Q: What does r2SCAN give for Hf2FeIn (space group P4/mmm)?
A: The energy above the convex hull is 51 meV atom⁻¹, the E_coh is 5.14 eV/atom, the density of states at the Fermi level is 0.33 per eV per atom, the unrenormalised electronic heat capacity coefficient is 3.12 mJ/(mol K²), the volumetric mass density is 11.63 g/cm^3 and the heat of formation with spin-orbit effects included is -0.198 eV/atom.

Task: estimate the r2SCAN result for LiZnSb (space group F-43m).
Answer: S_vib at 50 K 13.8 J/(mol K), S_vib at 100 K 38.1 J/(mol K), S_vib at 200 K 77.1 J/(mol K), S_vib at 298 K 103.8 J/(mol K), S_vib at 600 K 154.2 J/(mol K) and S_vib at 1000 K 192.0 J/(mol K)